First-principles data

MgVO2 (P4/mmm), temperature: 300 / Boltzmann equation in the hybrid HSE06 (remark: without scattering by spins) / mean lattice thermal conductivity in HSE06 at 300 K: 39.8 W/(m K) / lattice thermal conductivity in its worst direction at 300 K by the Boltzmann equation in HSE06: 35.14 W/(m K) / ratio of the best direction's lattice thermal conductivity to the worst's at 300 K by the Boltzmann equation in HSE06: 1.20